First-principles data

Crystal  Symmetry  Theory  Remark  Result
Ta4Nb7Mo  I4/mmm  r²SCAN  -  cell volume V 427.2 Å³; number of atoms in the cell 24; volume per atom 17.80 Å³
Rb4Sr2ZrNbO7N  Pc, no. 7  r2SCAN+rVV10  -  cell volume V (Z = 2) 546.9 Å³
Rb3V5O14  P31m, no. 157  r2SCAN+U  -  cell volume V 348.9 Å³; number of formula units Z 1; volume per atom 15.86 Å³
Na2LiAlF6  P21/c, no. 14  r2SCAN+rVV10  -  cell volume V 203.6 Å³; number of formula units Z 2
Eu2Au6Al3  R-3c, no. 167  PBE+U  -  cell volume V (hexagonal axes) 1380 Å³; number of formula units Z 6
HfSnTe4  P-4m2, no. 115  MACE-MPA-0 (machine-learned potential)  doubtful  cell volume V 187.4 Å³; number of atoms in the cell 6; volume per atom 31.23 Å³
Mg3Al5  P63/mmc, no. 194  r²SCAN  -  cell volume V 313.8 Å³; number of atoms in the cell 16
CdZn3SeTeS2  Amm2, no. 38  PBEsol  -  cell volume V 374.0 Å³; number of atoms in the cell 16; volume per atom 23.38 Å³
Ba2(BH4)P  P63mc, no. 186  r²SCAN  -  cell volume V (16 atoms) 296.0 Å³; volume per atom 18.50 Å³
Pt2Mg3  P-3m1, no. 164  vdW-DF2  -  cell volume V 99.28 Å³; number of atoms in the cell 5
LaHfTaO6  P42nm, no. 102  r2SCAN+D3(BJ)-ATM  -  cell volume V (18 atoms) 247.5 Å³
Mg4ZrHfO8  C2/m, no. 12  PBEsol  -  cell volume V (28 atoms) 327.7 Å³
YGe2TaO8  I-4m2, no. 119  CHGNet 0.3.0 (machine-learned potential)  -  cell volume V 295.2 Å³; number of atoms in the cell 24
Al2O3  C2/m, no. 12  r²SCAN  -  cell volume V 524.8 Å³; number of atoms in the cell 40; volume per atom 13.12 Å³
MgSc2Sn  P4/mmm, no. 123  OFR2  -  cell volume V 87.01 Å³; number of atoms in the cell 4; volume per atom 21.75 Å³
RbBiS2  C2/c, no. 15  r²SCAN  -  cell volume V 537.8 Å³; number of formula units Z 4; volume per atom 33.61 Å³
CaGeSe2  Pm  r2SCAN+rVV10  -  cell volume V 100.2 Å³; number of atoms in the cell 4
Cu3Au-type Ni3Sn  -  r²SCAN  -  cell volume V (4 atoms) 50.30 Å³
Ni2CuAl3  P-3m1, no. 164  r²SCAN  -  cell volume V 72.48 Å³; number of formula units Z 1
CaMnF4  C2/c, no. 15  r2SCAN+U  -  cell volume V 313.4 Å³; number of atoms in the cell 24
NaMoN2  P63/mmc  PBE  -  cell volume V 89.20 Å³; number of atoms in the cell 8; volume per atom 11.15 Å³
HoN  Fm-3m, no. 225  r2SCAN+D3  -  cell volume V 113.0 Å³; number of formula units Z 4
Lu2Rh5B2  Pbam  PBE  -  cell volume V 272.0 Å³; number of formula units Z 2
MgGa2SSe3  P1, no. 1  HSE06  -  cell volume V 173.9 Å³; number of atoms in the cell 7; volume per atom 24.84 Å³
Tl2CuNiCl6  Cmmm  r²SCAN  -  cell volume V (Z = 2) 457.2 Å³; volume per atom 22.86 Å³
SnZn4Se2Te3  R3m  PBEsol  -  cell volume V (hexagonal axes) 753.7 Å³; number of formula units Z 3
WAl5  P6322, no. 182  PBEsol  -  cell volume V 181.4 Å³; number of atoms in the cell 12; volume per atom 15.11 Å³
VB  Pnma, no. 62  r²SCAN  -  cell volume V (8 atoms) 72.14 Å³
Li2MoO4  Pmn21  r2SCAN+rVV10  -  cell volume V 181.7 Å³; number of formula units Z 2; volume per atom 12.98 Å³
MgTi4AlC2  P-6m2, no. 187  r²SCAN  -  cell volume V 117.1 Å³; number of formula units Z 1
Ti7NbS8  P-6m2, no. 187  PBEsol  -  cell volume V 230.9 Å³; number of atoms in the cell 16
BaSrLaRuO6  R3, no. 146  r²SCAN  not the ground state  cell volume V (hexagonal axes) 457.7 Å³; number of atoms in the cell 30; volume per atom 15.26 Å³